First-principles data

With hybrid DFT (HSE06), we obtain for a N substitutional on O in La2Ti2O7 (P21, #4) (crystallographic site 2a located at 0.27, 0.66, 0.59) a triple donor level (2+/3+) above E_v of 1.50 eV and a triple donor level (2+/3+) below E_c of 3.07 eV.
With r2SCAN+U, we obtain for MnZr2TaO8 (C2/m) (at 600 K) a phonon thermal conductivity in the a direction inside one 100 nm grain of 3.0 W m⁻¹ K⁻¹, a phonon thermal conductivity in the b direction inside one 100 nm grain of 3.1 W m⁻¹ K⁻¹ and a single-grain lattice thermal conductivity κ_l (c axis, 100 nm grain) of 3.5 W m⁻¹ K⁻¹.
Calculations on a B interstitial defect in a-La2O3 (site-averaged) with hybrid DFT (HSE06) (remark: this method missed its lab check; a learned potential made the glass; only 1 of 4 sites gave a value) yield an E_vert(+2→+3) referenced to the valence band maximum of 2.40 eV and an E_CBM − ε_vert(+2→+3) of 2.52 eV.
Calculations on TiCoGe (Pnma) with DFT (r2SCAN) yield an E_f of -0.6 eV per atom.
Calculations on Tl2SiF6 (Fm-3m, #225) with DFT (r2SCAN) yield a modulus of rigidity (G) of 6.2 GPa, a Young's modulus E of 17.2 GPa, a Poisson's coefficient ν of 0.39, a theoretical density of 6.08 g/cm³, a modulus of hydrostatic compression of 25.6 GPa and a universal anisotropy index A^U of 0.00. In experiments on it, the density is 5.72 g/cm³.
With r2SCAN+U, we obtain for Ge2MoO6 (C2/c, #15) a magnetic moment per atom of 0.2 μB per atom.
Calculations on Cd4SeS3 (Pmn21) with r2SCAN+rVV10 yield an E_f of -0.8 eV per atom.
Calculations on a Li interstitial defect in post-aragonite BaCO3 (at the defect's most favorable μ limit) with r2SCAN with HSE06 band edges (remark: further charges may be stable) yield an E_form (E_F at midgap) of 1.52 eV.
Calculations on Ba2TeF2 (I4/mmm) (at 300 K) with r2SCAN+rVV10 yield a phonon thermal conductivity in the a direction inside one 100 nm grain of 3.5 W m⁻¹ K⁻¹, a phonon thermal conductivity in the b direction inside one 100 nm grain of 3.5 W m⁻¹ K⁻¹ and a single-grain lattice thermal conductivity κ_l (c axis, 100 nm grain) of 1.7 W m⁻¹ K⁻¹.
With HSE06 with spin–orbit coupling, we obtain for holes in MgSb2Te4 (R-3m, #166) a thermoelectric power (TEP) at 900 K with doping of 1e+18 per cubic centimetre of -55 μV/K, a thermoelectric power (TEP) at 900 K with doping of 1e+19 per cubic centimetre of 314 μV/K, a thermoelectric power (TEP) at 900 K with doping of 1e+20 per cubic centimetre of 201 μV/K and a thermoelectric power (TEP) at 900 K with doping of 1e+21 per cubic centimetre of 141 μV/K.
Calculations on mobile electrons in Tl2SnF6 (P-3m1, #164) with HSE06 with spin–orbit coupling yield a maximum PF/τ at room temperature of 6.2 ×10¹⁰ W/(m K² s), a maximum PF/τ at 600 K of 17 ×10¹⁰ W/(m K² s) and a maximum PF/τ at 900 K of 30 ×10¹⁰ W/(m K² s).
Calculations on Cs4SnO4 (P21/c, #14) with r2SCAN+rVV10 yield a minimum Sn–O interatomic distance of 1.97 Å and a minimum Cs–O interatomic distance of 2.82 Å.